DFT results

r²SCAN predicts that cubic lead metastannate (PbSnO3) (Fd-3m) has an energy above the hull (EAH) of 179 meV/atom, a cohesion energy of 4.38 eV/atom, a DOS at the Fermi level of 0.34 per eV per atom, a γ$_{bare}$ of 4.05 mJ/(mol K²), a mass density of 8.29 g/cm3 and a ΔE$_{f}$ with SOC of -1.394 eV/atom. Experimentally, PbSnO3 (phase not stated) has a density of 8.1 g/cm³.